Computed values

GaVO4 (I41md) | r²SCAN+U | E_form -2.2 eV atom⁻¹
orthorhombic Ga5AlAs2Sb4 (Pmm2, #25) | r2SCAN | cell parameter a 4.239 Å | b 4.241 Å | unit cell dimension c 17.91 Å
tetragonal AlVPd2 (P4/mmm, #123) | HSE06 | average DOS within approximately ±0.2 eV of the Fermi level 0.565 states/eV per atom | Fermi velocity averaged over the Fermi surface 4.357 10⁵ m/s
Ag2GaBS4 (I-4), electrons | r²SCAN+SOC | maximum power factor per unit relaxation time (PF/τ) at 300 K 1.9 ×10¹⁰ W/(m K² s) | maximum power factor per unit relaxation time (PF/τ) at 600 K 6.1 ×10¹⁰ W/(m K² s) | maximum power factor per unit relaxation time (PF/τ) at 900 K 17 ×10¹⁰ W/(m K² s)
LaYZn2As2O2 (P4mm), at 600 K | r2SCAN | median mean free path of heat-carrying phonons 6.6 nm | thermal-conductivity-weighted median phonon group velocity 2.4 km s⁻¹ | κ-weighted median phonon relaxation time 3.4 ps
tetragonal MgTeO4 (I-4, #82) | PBEsol (remark: doubtful) | lowest ω_opt(Γ) (< 0 if imaginary) 95.28 cm-1
triclinic Pb2OsF8 (P-1, #2) | r²SCAN+rVV10 | electron DOS mass m_de 29 m0 | effective density of states in the conduction band at 300 K 3.9e+21 cm^-3 | splitting between the lowest CB and the next like-spin CB 0.00 eV | effective hole mass 42 m0 | intralayer hole effective mass 36 m0 | DOS effective mass m*_DOS (holes) 19 m0
monoclinic SnGe4O9 (C2, #5) | r²SCAN+SOC | SOC-induced valence-band spin splitting 5 meV | spin-splitting energy ΔE (CB) 49 meV
tetragonal MgGa2SiAs4 (I-42m, #121), (001)-oriented surface, terminated by a half layer of Ga over 2 As, from the bulk band edges | r2SCAN | surface electron affinity χ 3.9 eV
rhombohedral Mo3Mn3Si2 (R32, #155) | r2SCAN | magnitude of the Mn quadrupole coupling constant 16.6 MHz | highest-frequency Mn NQR line 4.70 MHz | principal EFG component V_zz at the Si site -0.33 ×10²¹ V/m² | asymmetry parameter of the electric field gradient at Si 0.21
hexagonal Ni6SnSb (P-6m2, #187) | r2SCAN | lowest ω_opt(Γ) (< 0 if imaginary) 104.8 cm-1
triclinic UH4C8O6 (P-1, #2) | r²SCAN+rVV10 | electron DOS mass m_de 31 m0 | effective density of states in the conduction band at 300 K 4.2e+21 cm^-3 | energy separation between the two lowest conduction bands 0.02 eV | effective hole mass 2.1 m0 | intralayer hole effective mass 1.6 m0 | DOS effective mass m*_DOS (holes) 4.1 m0
monoclinic Pd3Au2In2 (C2/m, #12) | r2SCAN | volume-normalised absorption cross-section of a small spherical particle in water over 400–700 nm 24 μm²/μm³ | volume-normalised absorption cross-section of a small spherical particle in water over 700–1350 nm 4.8 μm²/μm³
tetragonal Rb2VCl5F (I4mm, #107) | r²SCAN+U+rVV10 | net magnetization 0.0 μB/atom
tetragonal vanadium(IV) carbonate (V(CO3)2) (I-42d, #122) | r²SCAN+U | average net Bader charge per V atom 2.32 e | average net Bader charge per C atom 2.43 e | average net Bader charge per O atom -1.20 e
rhombohedral ScZn17Al (R3m, #160) | r2SCAN | volume-normalised absorption cross-section of a small spherical particle in water over 400–700 nm 7.7 μm²/μm³ | volume-normalised absorption cross-section of a small spherical particle in water over 700–1350 nm 2.9 μm²/μm³
L11 NiCu | r2SCAN | 3d-projected electron count per Ni site in the occupied bands 8.9 | Ni 3d-band center vs. E_F (occupied states) -1.68 eV | 3d-projected electron count per Cu site in the occupied bands 9.8 | Cu 3d-band center vs. E_F (occupied states) -2.92 eV
Pt2Ge3(100) (Pnma)/Cu(111) (Fm-3m) stack, coincidence cell 3 | r²SCAN+rVV10 | shortest interfacial contact distance 2.40 Å | contact potential difference Φ(Pt2Ge3) − Φ(Cu) -0.259 eV
Fdd2 PtF4(100) on Fd-3m Ge(100) | r²SCAN+rVV10 | work of separation (WoS) 3.26 J/m^2 | shortest interfacial contact distance 1.70 Å | interfacial dipole shift 5.34 eV
orthorhombic Sr2Pd2Zn (Immm, #71) | r2SCAN | E_form -0.6 eV atom⁻¹
orthorhombic LaMnInTe3 (Cmcm, #63) | r²SCAN+rVV10 shifted to the HSE06 gap | computed E_onset − E_g 0.27 eV | direct absorption onset at α = 10 μm⁻¹ 2.23 eV | 589 nm absorption coefficient due to k-conserving transitions 4.5 per μm | photovoltaic efficiency limit of a 0.5 μm film from direct optical transitions 22.9 %
K4Ba2Y2Se6IBr (Pm) | Meep, on r²SCAN with the gap of HSE06 | wire-grid polarizer extinction ratio at 193 nm 51.7 dB | 193 nm transmittance as a wire-grid polarizer 28 %
EuTiF6 (Fm-3m) | r2SCAN | E_VBM − E_VBM(opposite spin) 5.39 eV | E_CBM(opposite spin) − E_CBM 0.47 eV
Y3Mg2VS8 (R-3m) | r²SCAN+SOC | V orbital moment for magnetization along [110] -0.035 μ_B
tetragonal Mn2TaGe (I4/mmm, #139) | r2SCAN | reflectance at 450 nm 56 % | reflectance at 550 nm 56 % | reflectance at 633 nm 59 % | reflectance at 650 nm 59 %
amorphous GeTeSe (atomic ratio Ge:Te:Se = 48:29:23) | r²SCAN+rVV10 (remark: a learned potential made the glass) | constant-volume specific heat (harmonic approximation, 500 K) 0.273 kJ/(kg K) | constant-volume specific heat (harmonic approximation, 600 K) 0.274 kJ/(kg K)
Fe2Pd (Cmmm) | r2SCAN (remark: doubtful: it relaxed to a cell whose proportions differ from the given one's by over 8%) | net magnetization 2.1 μB/atom
Sr2WO5 (Pnma), (100) surface, ending in 2 O over Sr (out of SrW), O, W (out of SrW) and O, from the bulk band edges | r2SCAN | valence band maximum below the vacuum level 5.7 eV
monoclinic SnSb3Se6 (P2_1/m, #11) | r²SCAN+rVV10 | density of states at the Fermi level 0.31 per eV per atom
monoclinic K2SnSbH (P2_1/m, #11) | r²SCAN+rVV10 | computed min. direct gap (incl. SOC) 0.67 eV
cubic BeHg3S4 (P-43m, #215), biaxially strained by +2.4% in the (001) plane, cell otherwise fixed | vdW-DF3-opt1 | computed electronic band gap 0.2 eV
cubic ZIS | r2SCAN | asymmetry parameter of the electric field gradient at S 0.00 | magnitude of the S quadrupole coupling constant 6.91 MHz | highest-frequency S NQR line 3.46 MHz